DFT results

With r2SCAN, we obtain for LiMnOs3 (space group C2/m) a formation energy from the elements of 0.02 eV per atom. With r2SCAN, we obtain for CeU2S5 (space group Pna21) a calculated energy band gap of 0.22 eV. Calculations on melt-quenched amorphous Hf20.1Al15.8O64 with r2SCAN+rVV10 (remark: a learned potential made the glass; this method failed its lab check; its conductivities tend to be low) yield an Allen-Feldman thermal conductivity at 600 K of 1.11 W/(m K). Calculations on Pb3SnS2Se2 (space group R-3m) with HSE06 yield a calculated minimum direct band gap of 0.496 eV. Calculations on Y2RuGa3 (space group P6_3/mmc) with r2SCAN yield an yttrium electric field gradient (Vzz) of 6.38 ×10²¹ V/m², a quadrupole asymmetry parameter for yttrium of 0.00, a ruthenium electric field gradient (Vzz) of 2.82 ×10²¹ V/m², a quadrupole asymmetry parameter for ruthenium of 0.00, a magnitude of the Ru quadrupole coupling constant of 31.3 MHz and a highest nuclear quadrupole resonance frequency of ruthenium of 9.40 MHz. Calculations on ordered GaP0.25As0.25Sb0.5 (space group Pmm2) (+1.5% uniaxial strain along [010]) with r2SCAN yield a lowest optical phonon frequency at Γ (imaginary shown as negative) of 59.75 cm-1. With r2SCAN+rVV10, we obtain for CdSnAsP (space group R3m) (at 300 K) a cubic anharmonic force as a percentage of the harmonic force at classical thermal displacements of 18, a four-phonon share of heat-carrying phonon scattering in per cent of 25 and a Wigner coherence term as a percentage of total κL of 0.00. Calculations on La2YZnTe5 (space group Cmc21) with r2SCAN+rVV10 yield a number of electrons in occupied 5d states per La atom of 2.0, a number of electrons in occupied 4f states per La atom of 0.2, a band center ε_4f − EF of occupied La states of -2.53 eV, a number of electrons in occupied 4d states per Y atom of 2.0, a number of electrons in occupied 3d states per Zn atom of 10 and a band center ε_3d − EF of occupied Zn states of -8.72 eV.